AgSiF5 [C2/c] | DFT (r2SCAN) | total (electronic + ionic) dielectric constant 5.7
AlInNb2O8 [P2] | r2SCAN+D3(BJ)-ATM | total (electronic + ionic) dielectric constant 22.7
Li2 P1 Rb1 S2 Se2 [Fmm2] | DFT (PBEsol) | total (electronic + ionic) dielectric constant 7.9
LiLaO2 (lithium lanthanum oxide) [R-3m] | DFT (r2SCAN) | total (electronic + ionic) dielectric constant 14.3
chalcophanite (ZnMn3O7·3H2O) | r2SCAN+U+rVV10 and HSE06 | total (electronic + ionic) dielectric constant 11.7
lutetium tungstate [R-3c] | DFT (r2SCAN) | total (electronic + ionic) dielectric constant 5.9
As1 Bi1 Ca1 O6 [P312], -1% equibiaxial strain in (11-20) | DFT (r2SCAN) | total (electronic + ionic) dielectric constant 11.2
Ba2TlTaO6 (barium thallium tantalum oxide) [Fm-3m] | DFT (r2SCAN) | total (electronic + ionic) dielectric constant 41.3